Crystal	Space group	Method	Magnetic moment [μB per formula unit]
Pt15 Ru1 Si8	#216	DFT (PBEsol)	0.00
LiCrH2	P4/nmm	DFT (r2SCAN)	0.00